When Fe<sub>5</sub>Co<sub>2</sub> (C2/m, #12) is calculated with DFT-r2SCAN, the density of states within about 0.2 eV of the Fermi level is 0.352 states/eV per atom, the spin polarisation near the Fermi level is -28.93 % and the largest spin moment on one atom is 2.732 μB. When PbSn<sub>2</sub>TeSe<sub>2</sub> (Pnma, #62) (temperature: 600, bands: hse06, carriers: electrons, doping: 19) is calculated with perturbation theory (r²SCAN), the electronic permittivity, as AMSET was given it is 17.4.